DFT results

r2SCAN+U gives Ba₃Er₂Cu₂PtO₁₀ [C2/m] an antiferromagnetic ordering temperature in the absence of 4f moments of 8.0 K, a molecular-field ordering temperature without the contribution of the 4f moments of 13 K, a Curie-Weiss temperature ΘCW (4f moments not included) of -11 K, a bandwidth of spin-wave excitations of 7.0 meV, a maximum spin-wave velocity of 4.3 km s⁻¹ and a min. magnon speed of 1.8 km s⁻¹.